{"formula": "AlVBO₄", "sg": "#62", "case": "transition: Néel", "xc": "HSE06 fit to orders", "mean-field Néel temperature by the fit to orders in HSE06 [K]": 88, "Curie-Weiss temperature by the fit to orders in HSE06 [K]": -106, "magnon bandwidth by the fit to orders in HSE06 [meV]": 16, "magnon speed by the fit to orders in HSE06 [km/s]": 7.1}
{"formula": "CrTc2O2F7", "sg": "C2/c", "case": "transition: Néel", "xc": "HSE06 fit to orders", "mean-field Néel temperature by the fit to orders in HSE06 [K]": 1667, "Curie-Weiss temperature by the fit to orders in HSE06 [K]": -1122, "magnon bandwidth by the fit to orders in HSE06 [meV]": 288}